Simulation summary

C15 LaPt₂ (Fd3̄m)
functional: DFT (PBE)
total spin moment per formula unit: 0.00 μB

tetragonal Ga₂GeS (I4̄2d)
functional: r²SCANh
total spin moment per formula unit: 0.00 μB

hexagonal Mn₄GeC₂As (P6̄m2)
functional: HSEsol
remark: other calculations of this phase find no net moment
total spin moment per formula unit: 12.29 μB

orthorhombic CuGeO₃ (Pmma)
functional: r²SCAN+U+rVV10
total spin moment per formula unit: 0.00 μB

triclinic Hg₈Cd₁₅ReSe₁₆S₈ (P1)
functional: r2SCAN meta-GGA
total spin moment per formula unit: 0.00 μB

trigonal NaTlRe₂O₈ (P3̄m1)
functional: r²SCAN+rVV10
total spin moment per formula unit: 0.00 μB

monoclinic VSCl (C2/m)
functional: r²SCAN+U+rVV10
total spin moment per formula unit: 2.00 μB

monoclinic RhSn₄ (P2₁/m)
functional: r2SCAN meta-GGA
total spin moment per formula unit: 0.00 μB

hexagonal Mo₃O₃N (P6₃/m)
functional: r2SCAN meta-GGA
total spin moment per formula unit: 0.00 μB

orthorhombic CuAlSeS (I2₁2₁2₁)
functional: r²SCAN+rVV10
total spin moment per formula unit: 0.00 μB

Rb2HfO3 (P21/m)
functional: r²SCAN0
total spin moment per formula unit: 0.00 μB

orthorhombic Fe₃Co₃Ga₂ (Pmmm)
functional: r2SCAN meta-GGA
total spin moment per formula unit: 12.06 μB